| Formula | Symmetry | Functional | Result |
|---|---|---|---|
| NdYbS3 | Cmcm | r2SCAN | total magnetic moment without the Nd 4f contribution 0.00 μB per formula unit |
| AlSbO4 | I-4 | HSE06 | computed bandgap energy 5.09 eV |
| NaLuPo2 | R-3m | r2SCAN+rVV10 | occupation n_5d per Lu atom 1.8; occupied Lu 5d band centre relative to the VBM -2.86 eV; occupation n_4f per Lu atom 14; occupied Lu 4f band centre relative to the VBM -5.48 eV; occupation n_6p per Po atom 4.8; occupied Po 6p band centre relative to the VBM -2.13 eV |
| YbAg2 | I4/mmm | r2SCAN | Fermi-level DOS including spin-orbit effects 1.88 per eV per atom |